Pb2Pa2S7 in Imm2
functional: r²SCAN
E_hull: 26 meV/atom
cohesive energy of the solid: 4.89 eV atom⁻¹
density: 7.16 g/cm3
E_form (SOC): -1.307 eV atom⁻¹

Pr5Sn3(10-10) surface in P6_3/mcm, top layer Sn, then Pr
functional: r²SCAN
outward relaxation of surface Sn atoms relative to the slab center: -0.08 Å

amorphous Ge55Si45 oxide
functional: r2SCAN with HSE06's shift
remark: a learned potential made the glass
calculated optical gap E_opt from Tauc extrapolation: 5.461 eV
refractive index at 633 nm: 1.542

HfZr2N in R-3m
functional: PET-OMat-S (machine-learned potential)
Voigt–Reuss–Hill shear modulus: 49.59 GPa
Young's modulus E in the Hill approximation: 130.5 GPa
elastic tensor component C11: 237.4 GPa
elastic tensor component C12: 72.42 GPa
elastic tensor component C13: 60.05 GPa
elastic tensor component C33: 209.0 GPa

rutile magnesium difluoride
functional: r²SCAN
ε(0): 5.1
measured: static permittivity = 5.1 (ceramic, hot-pressed)

MgHgZn2Te4(11-20) surface in P3m1, 4.4 Å film
functional: PBEsol
surface ionization potential: 5.59 eV

YbCu4Ag in F-43m
functional: r²SCAN
F_vib including zero-point energy at 50 K: 25 meV/atom
F_vib including zero-point energy at 100 K: 20 meV/atom
F_vib including zero-point energy at 200 K: -2 meV/atom
F_vib including zero-point energy at 298 K: -36 meV/atom
F_vib including zero-point energy at 600 K: -183 meV/atom
F_vib including zero-point energy at 1000 K: -438 meV/atom

HfOsP in P-62m
functional: r²SCAN
mean Bader basin volume V_Bader of Hf: 12.3 Å³
mean Bader basin volume V_Bader of Os: 17.6 Å³
mean Bader basin volume V_Bader of P: 15.2 Å³

Ca2IrGa3 in P63/mmc
functional: r²SCAN
formation energy: -0.69 eV atom⁻¹

C14H12N2O4S in P2_1
functional: r2SCAN+rVV10
density-of-states mass of conduction electrons: 8.4 m₀
effective density of states in the conduction band at 300 K: 6.1e+20 cm^-3
energy offset of the second conduction band from the first: 0.10 eV
hole effective mass m_h*: 10 m₀
hole DOS effective mass: 7.8 m₀
valence band effective density of states N_v at 300 K: 5.5e+20 cm^-3

La2RuPd3Ge4 in P-4m2
functional: r²SCAN
unscreened free-carrier plasma energy ħω_p: 3.93 eV
minimum Drude plasma frequency over polarization directions: 1.69 eV
lowest plasmon energy: 13.52 eV
Q_LSP (−ε′/ε″) at 633 nm: 0.21
solar absorptivity of the opaque material: 43 %
daylight transmission at 10 nm thickness: 31 %

Hf2Ti2PdCu in Cmmm, -2.4% biaxial strain in the (001) plane
functional: r²SCAN
mean density of states in a window of roughly ±0.2 eV centred on E_F: 0.619 states/eV per atom
strain-induced change in total energy: 11.62 meV/atom
half-trace of the in-plane stress tensor (compression negative): -4.460 GPa

I-42d ZnGeP2(101) on I-42d ZnGeAs2(101), fit 2
functional: HSE06
remark: not checked against measurements
valence band offset ΔE_v (positive if lower in ZnGeAs2): -0.53 eV
conduction band offset ΔE_c (positive if lower in ZnGeAs2): 0.29 eV

NpSO5, sheet
functional: PBEsol+U+D3(BJ)
ionization potential: 7.51 eV

AgH3C5O3S in P-1, valence-band holes
functional: HSE06 + SOC
peak thermoelectric power factor per relaxation time at 300 K: 12 ×10¹⁰ W/(m K² s)
peak thermoelectric power factor per relaxation time at 600 K: 14 ×10¹⁰ W/(m K² s)
peak thermoelectric power factor per relaxation time at 900 K: 14 ×10¹⁰ W/(m K² s)

beta-dipotassium ditelluride, conduction electrons
functional: r2SCAN + SOC
remark: The undoped crystal's own electrons and holes change the coefficient by 10 μV/K or more up to 10¹⁸ per cm³ at 900 K, and the second set's often at heavier doping and lower temperature too. Those values hang on the gap, and on giving electrons and holes the same relaxation time. r2SCAN usually makes a gap too narrow. HSE06 gives these bands a gap of 1.19 eV
absolute Seebeck coefficient S(T = 300 K) at doping level N = 1e+18 cm⁻³: -388 μV/K
absolute Seebeck coefficient S(T = 300 K) at doping level N = 1e+19 cm⁻³: -201 μV/K
absolute Seebeck coefficient S(T = 300 K) at doping level N = 1e+20 cm⁻³: -70 μV/K

Bi4Ge3O12 (110) (I-43d)/CdS (110) (F-43m) junction
functional: r2SCAN+rVV10 with HSE06 band edges
valence band offset ΔE_v (positive if lower in CdS): -0.816 eV

SrMgAgIn2 in Imm2
functional: r²SCAN
resistivity–mean free path product along the worst axis: 14.6 ×10⁻¹⁶ Ω m²

PmO(OH) in P2_1/m
functional: r²SCAN
electric field gradient V_zz at H: 4.55 ×10²¹ V/m²
asymmetry parameter η of the H EFG tensor: 0.00
magnitude of C_Q(H): 0.315 MHz
highest H NQR frequency: 0.236 MHz

CuCoAlSe4 in P4_122
functional: r²SCAN
N(E_F): 0.56 per eV per atom

KMgNiCl6 in C2
functional: r2SCAN+U+rVV10
m* of holes at 2° from the a-axis: 6.9 m₀

Sr3MoN4 in Pbca
functional: HSE06
calculated E_gap: 3.28 eV

Mg3RhZn in Pmmn
functional: r²SCAN
400–700 nm absorption cross section per volume of a sphere in water in the small-particle limit: 21 μm²/μm³
700–1350 nm absorption cross section per volume of a sphere in water in the small-particle limit: 5.1 μm²/μm³

CaMnSe2 in R-3m
functional: r2SCAN+rVV10
mean atomic volume: 22.7 Å³ per atom

LiMg6N4 in P-43m
functional: PBEsol
density: 2.58 g/cm3
decomposition energy ΔE_d (compound minus competing phases): 347 meV/atom
DOS at E_F: 0.16 per eV per atom

BaBi2ZrO6 in R-3
functional: HSE06
calculated lowest direct band-gap energy E_dir: 4.070 eV

K3AuH4 in Pmmn
functional: r2SCAN shifted to the HSE06 gap
refractive index along the a axis at 589 nm: 2.11
n_b(589 nm): 1.97
index of refraction for c-polarized light (589 nm): 2.10

Hg5TeS4 in P3m1
functional: r2SCAN+rVV10
density: 7.66 g/cm3
decomposition energy ΔE_d (compound minus competing phases): 63 meV/atom
cohesive energy of the solid: 2.02 eV atom⁻¹
DOS at E_F: 0.05 per eV per atom

LaY3Pd2 in Pmc2_1
functional: r²SCAN
Pd 4d electron count per atom (filled states): 9.2
occupied Pd 4d band centre relative to E_F: -3.45 eV

CoCrCl6 in C2
functional: r2SCAN+U+rVV10
E_hull: 46 meV/atom
density: 3.15 g/cm3

aluminium thiophosphate in I222
functional: r2SCAN+rVV10
average self-force constant of Al: 219 N/m
average self-force constant of P: 384 N/m
average self-force constant of S: 174 N/m

Au2InTe4 in I4_1/amd
functional: r2SCAN+rVV10
Au 5d PDOS at E_F (states/eV/Au atom): 0.21
In 5s PDOS at E_F (states/eV/In atom): 0.096
In 5p PDOS at E_F (states/eV/In atom): 0.083
Te 5s PDOS at E_F (states/eV/Te atom): 0.028
Te 5p PDOS at E_F (states/eV/Te atom): 0.40